At the MACE-MPA-0 (machine-learned potential) level, Ta3CoPd2Ge3 (space group Amm2) (remark: without LO-TO splitting) shows an ω_max(Γ) of 277 cm^-1.